Calculations on the random-alloy phase of Pb₀.₇₃₃Hg₀.₂₆₇Te (Fm3̄m) with DFT-HSE06 yield a theoretical band gap of 0.7 eV.
Calculations on YWN3 (C2/c) (at 300 K) with DFT-r2SCAN yield a lattice thermal conductivity (a) of 6.2 W/(m K), a lattice thermal conductivity (b) of 4.9 W/(m K) and a lattice thermal conductivity (c) of 10 W/(m K).